Be2VN3 (Cmc2_1, no. 36) was studied in r2SCANh, where its total spin moment per formula unit equals 0.00 μB. Cd2PCl (I-42d, no. 122) was studied in r2SCAN+rVV10, where its total magnetic moment equals 0.00 μB/formula unit. Within r2SCAN+rVV10, La2SnO4 (P212121) is found to have a magnetic moment of 0.00 μB per formula unit. Within r2SCAN+rVV10, Sn3NbTe5 (Amm2, no. 38) (remark: the magnetic order is undecided) is found to have a magnetic moment per formula unit of 0.83 μB. TmPtGe2 (Immm) was studied in r2SCAN (remark: 4f moments left out), where its net moment equals 0.00 μB per formula unit. KCrSnS4 (Pm, no. 6) was studied in r2SCAN, where its total spin moment equals 0.00 μB/formula unit. Rb2FeSnBr6 (Immm, no. 71) was studied in r2SCAN+U+rVV10, where its net moment equals 0.00 μB per formula unit. Within r2SCAN, Tm2NiPd3Sn2 (Pn-3m, no. 224) (remark: 4f moments left out) is found to have a magnetic moment of 0.00 μB per formula unit. layered perovskite La2Ti2O7 (P2_1, no. 4) was studied in HSE06, where its net moment equals 0.00 μB/formula unit. Within HSEsol, Cd12Zn3SnSe16 (I-43m, no. 217) is found to have a net moment of 0.00 μB/formula unit. Within r2SCAN+rVV10, Pb7SnTe8 (Fm-3m, no. 225) is found to have a total spin moment of 0.00 μB/formula unit. KTb(SO4)2 (P-3m1, no. 164) was studied in r2SCAN (remark: 4f moments left out), where its total magnetic moment equals 0.00 μB per formula unit. Within r2SCAN+U, Sr2La2Cr3MoO12 (C2/m, no. 12) is found to have a net magnetic moment of 2.0 μB/formula unit. Within r2SCAN, CeRuPO (P4/nmm, no. 129) is found to have a net moment of 0.7 μB per formula unit. NaAg2SnF8 (P2/m) was studied in r2SCAN+rVV10, where its total spin moment equals 0.00 μB/formula unit. Within HSEsol, CuPt-type InGaP2 is found to have a total magnetic moment per formula unit of 0.00 μB. Within LDA, MgVO3 (Cmcm, no. 63) (remark: other calculations of this phase find no net moment) is found to have a magnetic moment per formula unit of 1.0 μB. Y3Au4Zn2 (Amm2, no. 38) was studied in r2SCAN, where its total spin moment per formula unit equals 0.00 μB. LiBe2BO4 (Pmn21) was studied in r2SCAN, where its total magnetic moment equals 0.00 μB per formula unit. CsNiCl3 (P6_3/mmc, no. 194) was studied in r2SCAN (remark: other calculations of this phase find no net moment), where its total magnetic moment equals 2.0 μB/formula unit. Within r2SCAN, Cu2S (Fm-3m) is found to have a net moment per formula unit of 0.00 μB. Within r2SCAN+D4, C7H4NCl (Pmm2, no. 25) is found to have a total spin moment of 0.00 μB/formula unit. Zn2OS (I-42d, no. 122) was studied in r2SCANh, where its total spin moment per formula unit equals 0.00 μB. Within r2SCAN, BaRhAs (P6_3/mmc, no. 194) is found to have a magnetic moment of 0.00 μB per formula unit. Within r2SCAN, Rb2Si2O5 (P-43m, no. 215) is found to have a magnetic moment of 0.00 μB per formula unit. MgZr3C2N2 (I4/mmm, no. 139) was studied in r2SCAN, where its total magnetic moment equals 0.00 μB/formula unit. Within PBE, Rb5GdS4 (Pmmn, no. 59) is found to have a total spin moment per formula unit of 7.0 μB. Within r2SCAN, Ta3Ni2C3 (P4/nmm, no. 129) is found to have a total magnetic moment per formula unit of 0.00 μB. Within revPBE+D3, α-Mn3O4 (remark: D3 may have made this false; in its own antiferromagnetic order) is found to have a total magnetic moment of 0.00 μB/formula unit. Within r2SCAN, tetragonal Mo5Si3 is found to have a net moment of 0.00 μB per formula unit. Within r2SCAN, URuH5 (Immm, no. 71) is found to have a magnetic moment of 0.00 μB per formula unit. HfPtVS6 (P312, no. 149) was studied in r2SCAN+rVV10 (remark: another spin order may be lower), where its magnetic moment equals 1.00 μB/formula unit.